r²SCAN+rVV10 predicts that InAsSe$_3$ in R$\bar{3}$m has a formation energy per atom of -0.37 eV/atom.

r²SCAN predicts that BaMgSi$_2$ in Pnma has a formation energy per atom of -0.42 eV/atom.

HSEsol gives Sc(SH)S in I4$_1$md a formation energy per atom of -1.38 eV/atom.

MS-B86bl predicts that NiSiS in Pca2$_1$ has a formation energy per atom of -0.35 eV/atom.